Simulation summary

[PBE] L12 Al3Ti: unit cell volume (4 atoms) = 63.08 Å³